Calculated properties

monoclinic Ac5Ta2O12 (space group C2/m) / r2SCAN / mean electron mass 13.00 electron masses
K2ThW3O12 (space group R-3m) / r²SCAN shifted to the HSE06 gap / refractive index at long wavelengths 2.07 / electronic permittivity 4.27 / refractive index at 589 nm 2.15 / birefringence at long wavelengths 0.037 / birefringence at 589 nm 0.035 / Abbe number 17